First-principles data

1. Ru2PdAl3 (Cmmm): DFT (r2SCAN) mean imaginary part of the interband dielectric function from 800 to 2500 nm 17
2. CaIrSiN (P4/nmm): DFT (r2SCAN) zz component of the N electric-field-gradient tensor in its principal axis system -1.10 ×10²¹ V/m², quadrupole asymmetry parameter for nitrogen 0.00, N quadrupolar coupling constant CQ (absolute value) 0.545 MHz, position of the highest-frequency peak in the nitrogen NQR spectrum 0.409 MHz
3. Ta5Mo2 (C2/m): DFT (r2SCAN) unscreened Drude ħω_p 6.13 eV, lowest principal unscreened plasma frequency 4.82 eV, −ε1/ε2 at 633 nm 0.02, fraction of incident sunlight absorbed by an opaque specimen 36 %, light transmittance τv of a 10 nm layer 22 %, mean imaginary part of the interband dielectric function from 800 to 2500 nm 39
4. sillenite-type Bi₁₂TiO₂₀, N_{O} defect, site 8c at 0.19 0.19 0.19: hybrid DFT (HSE06) ε(3+/2+) − Ev 1.25 eV, Ec − ε(3+/2+) 2.28 eV
5. Cs₃V₄O₈(TeO₃)₂Cl (Pnnm): r2SCAN+U molecular-field ordering temperature 16 K, asymptotic Curie temperature -16 K, bandwidth of the spin-wave dispersion 8.3 meV, highest magnon speed 6.7 km/s
6. K₂AgCl₃F (Immm): r2SCAN+rVV10 unscreened Drude ħω_p 1.91 eV, lowest principal unscreened plasma frequency 0.37 eV, lowest plasmon energy 2.14 eV, optical transparency window width ΔE above the plasmon 3.77 eV, fraction of incident sunlight absorbed by an opaque specimen 66 %, light transmittance τv of a 10 nm layer 89 %
7. ScAlN2 (P3m1), at 7.5 GPa: evGW0@r2SCAN computed E_gap 4.76 eV
8. high-temperature clinoenstatite (MgSiO3) (C2/c), (110) surface, ending in O over Mg: DFT (r2SCAN) offset of occupied surface levels above the VB edge 0.68 eV, tensile surface stress τ averaged over in-plane directions 1.3 N/m
9. ZnGe(SO₄)₃ (R3c): DFT (r2SCAN) distance to the convex hull 3 meV/atom, atomisation energy per atom 4.29 eV/atom, mass per unit volume 3.33 g/cm3
10. a-Mg₀.₇Zr₀.₃O₁.₃ on a 4H-SiC substrate: DFT (r2SCAN) (remark: a learned potential made the glass) mass density of the insulator 3.918 g/cm3, insulator's high-frequency relative permittivity ε∞ 3.462
11. 3R-WS2 (R3m), electrons: PBEsol on HSE06 bands with spin–orbit coupling (remark: The mobility isn't shown to be converged with the carriers' mesh of wavevectors; Its two meshes differ by a factor of 1.5 or more, so the mobility and what follows from it may be far off; The power factor isn't converged with the carriers' mesh of wavevectors) drift mobility at 300 K 1400 cm²/Vs, weighted mobility μw at 300 K 1700 cm²/Vs, diffusion coefficient D at 300 K 36 cm²/s, momentum relaxation time at 300 K 420 fs, transport effective mass at 300 K 0.55 m_0, multivalley density of states effective mass (300 K) 1.2 m_0
12. amorphous Nb2O5, N on O's site: hybrid DFT (HSE06) (remark: this method missed its lab check; a learned potential made the glass) standard deviation over sites of the vertical charge transition level above the VBM, charge 0 to +1 0.26 eV, standard deviation over sites of the vertical charge transition level above the VBM, charge 0 to -1 0.22 eV, standard deviation over sites of the vertical charge transition level above the VBM, charge -1 to 0 0.09 eV